Compound & Space group & System & Theory & Remark & Result \\
\hline
tetragonal AgMg$_{2}$AlTe$_{4}$ & I-42m & Te-site N (N$_{Te}$) & r²SCAN+rVV10 with HSE06 band edges & - & unpaired electrons (charge 0) 1; unpaired electrons (charge -1) 0.00 \\
monoclinic Cu$_{7}$AgAu$_{4}$ & C2/m & - & r²SCAN & - & calculated band gap with spin-orbit coupling 0.00 eV \\
tetragonal TaPt$_{3}$Zn$_{2}$ & P4/mmm & - & r²SCAN & - & field gradient's asymmetry (Ta) 0.00; field gradient Vzz (Zn) -1.12 ×10²¹ V/m²; field gradient's asymmetry (Zn) 0.00 \\
monoclinic BiIn$_{3}$S$_{4}$ & Cc & - & r²SCAN & signs depend on the cell's orientation & second-harmonic coefficient (d11) 58.2 pm/V; second-harmonic coefficient (d33) 48.7 pm/V; second-harmonic coefficient (d13) -31.2 pm/V; second-harmonic coefficient (d31) 28.0 pm/V; second-harmonic coefficient (d12) -15.7 pm/V; second-harmonic coefficient (d32) -10.7 pm/V \\
monoclinic Pd$_{2}$PtZn$_{6}$ & C2/c & - & r²SCAN & - & volume 14 Å³/atom \\
CsGaSe$_{2}$-mC64 & - & - & r²SCAN+rVV10 & - & elastic constant (C46) 0.0 GPa \\
rhombohedral Zn$_{3}$Al$_{2}$Te$_{6}$ & R3 & - & an optimally tuned hybrid with spin-orbit coupling & - & calculated band gap 2.7 eV \\
trigonal LiAgPuBr$_{6}$ & P-31c & - & r²SCAN+rVV10 & - & formation energy -1.4 eV/atom \\